First-principles data

potassium iridium selenide (KIrSe₂) (P3̄m1, no. 164) by DFT-LDA => hole mass (harmonic mean over directions) 0.877 m_e
C₂₀F₁₈ (C2, no. 5) by rVV10 => hole mass (harmonic mean over directions) 5.515 m_e, shear modulus (Hill average) 6.32 GPa, Young's modulus (Hill average) 16.47 GPa, Poisson's ratio (Hill average) 0.303
CH₄N₂Se (P4̄2₁m, no. 113), +3% biaxial strain in the (001) plane by HSE06+D3 (remark: doubtful) => hole mass (harmonic mean over directions) 2.437 m_e
WO3 (Pbcn), -3% biaxial strain in the (001) plane, other dimensions held by DFT (PBEsol) (remark: doubtful) => hole mass (harmonic mean over directions) 1.774 m_e
ordered W₀.₆Mo₀.₄S₁.₄Se₀.₆ (Cm, no. 8), nanosheet, 1 layer by rVV10 (remark: doubtful) => hole mass (harmonic mean over directions) 0.530 m_e
Na2ThSb2 (P-3m1) by PBEsol+D4+SOC (remark: doubtful) => hole mass (harmonic mean over directions) 0.349 m_e
ordered Na₀.₅K₁.₅S (P4̄m2, no. 115) by GAM (remark: doubtful) => hole mass (harmonic mean over directions) 3.724 m_e
ordered CdSiP₀.₅Sb₀.₅As (C2, no. 5) by DFT (PBEsol) => hole mass (harmonic mean over directions) 0.116 m_e, shear modulus (Hill average) 31.22 GPa, Young's modulus (Hill average) 80.87 GPa, highest zone-centre vibration of the computed cell 445.8 cm⁻¹, energy of mixing from Cd2Si2PAs3 and Cd2Si2PSb3 in the C2 structure 6.883 meV/atom, Poisson's ratio (Hill average) 0.295
CsRbNaIrCl₆ (F4̄3m, no. 216) by mBJ => hole mass (harmonic mean over directions) 3.625 m_e
ordered Mg₀.₅Zn₀.₅Se₀.₂₅Te₀.₇₅ (P3m1, no. 156) by r2SCAN meta-GGA => hole mass (harmonic mean over directions) 0.370 m_e
magnesium iron hydride (Mg₂FeH₆) (Fm3̄m, no. 225), at 10 GPa by r2SCAN meta-GGA (remark: doubtful) => hole mass (harmonic mean over directions) 7.069 m_e
Mg₄HgPbSe₄Te₂ (Cm, no. 8), -1.5% biaxial strain in the (010) plane by DFT (PBEsol) => hole mass (harmonic mean over directions) 1.146 m_e, energy relative to the unstrained cell 1.408 meV/atom, mean in-plane stress, positive in tension -0.464 GPa
C₁₀H₆S₂ (P1̄, no. 2) by rVV10 => hole mass (harmonic mean over directions) 3.191 m_e
ordered In₀.₂₅Al₀.₇₅Sb₀.₂₅As₀.₇₅ (Pmm2, no. 25) by BEEF-vdW => hole mass (harmonic mean over directions) 0.148 m_e, shear modulus (Hill average) 32.55 GPa, Young's modulus (Hill average) 81.78 GPa, Poisson's ratio (Hill average) 0.256, Vickers hardness (empirical estimate) 4.915 GPa
Li-Y-Au-Al compound LiYAuAl (F4̄3m, no. 216) by r2SCAN meta-GGA => hole mass (harmonic mean over directions) 0.303 m_e
CuAgIn₂S₂Se₂ (P1, no. 1) by TASK => hole mass (harmonic mean over directions) 0.451 m_e
ordered Mg₀.₅Hg₀.₅Se₀.₅Te₀.₅ (R3m, no. 160) by DFT (PBEsol) (remark: doubtful: the gap is so narrow that the bands may be inverted) => hole mass (harmonic mean over directions) 0.079 m_e
CdLuAsS (R3m, no. 160) by mBJ => hole mass (harmonic mean over directions) 1.477 m_e
InGa₂TeSe₂ (P3m1, no. 156) by r2SCAN+D3(BJ) => hole mass (harmonic mean over directions) 0.216 m_e
ZnSiSe₃ (R3̄, no. 148) by SCAN+rVV10 => hole mass (harmonic mean over directions) 0.360 m_e
Cd₃PbS₂Te₂ (R3m, no. 160) by r2SCAN meta-GGA => hole mass (harmonic mean over directions) 0.352 m_e
rubidium potassium magnesium phosphide (Rb₂K₂MgP₂) (R3̄m, no. 166) by DFT (PBEsol) => hole mass (harmonic mean over directions) 2.097 m_e, shear modulus (Hill average) 7.07 GPa, Young's modulus (Hill average) 18.39 GPa, elastic constant C11 27.03 GPa, elastic constant C12 11.17 GPa
brownmillerite Ca₂Al₂O₅, at 4 GPa by DFT (PBEsol) (remark: doubtful) => hole mass (harmonic mean over directions) 1.278 m_e
sodium beryllium phosphide (NaBeP) (P4/nmm, no. 129) by PBEsol+SOC => hole mass (harmonic mean over directions) 0.394 m_e